Calculated properties

Formula  Symmetry  Case  Theory  Remark  E_CBM − ESS (lowest unoccupied surface state) [eV]  Direction-averaged surface stress (tensile positive) [N/m]
Na3Fe(CO3)(PO4)  P21/m  (010) surface, ending in half a plane of Na over O  r2SCAN+U  -  0.48  1.0
AlK₆Na₃Sb₄  No. 194  (101̄2) surface plane, outermost layer a half-occupied layer of K, subsurface Sb  r2SCAN+rVV10  -  0.22  0.1
BaCoO₅Tm₂  No. 62  (001) surface plane, outermost layer Co, subsurface 2 O  r2SCAN+U  4f levels left out  0.74  0.1